DFT results

Crystal; Space group; System; Functional; Result
GaIr2LaGe; #129; neutral native gallium interstitial (Ga_i), 30-atom cell; HISS; N(E) within ~0.4 eV of EF 0.318 states/eV per atom
AlZn2CuSe4; #121; -; Boltzmann equation in the hybrid HSE06; "κC/(κP + κC) at 300 K (phonon BTE, HSE06) 1.67 %; lattice thermal conductivity anisotropy ratio κ_max/κ_min at 300 K (BTE, HSE06) 1.09; smallest eigenvalue of the HSE06 κl tensor at 300 K 7.45 W/(m K); HSE06-BTE average phonon linewidth normalized by frequency at 300 K 1.49 %; average lattice thermal conductivity at 300 K from the Boltzmann transport equation (HSE06) 7.68 W/(m K)"
BiOCl/GaGeTe bilayer; -; -; r²SCAN+rVV10; "Eb 12.0 meV/Å^2; interlayer distance 3.59 Å; dipole-induced potential step at the interface 0.0122 eV"
ZrV2B6; P6/mmm; -; r²SCAN; resistivity × MFP, worst axis 15.7 ×10⁻¹⁶ Ω m²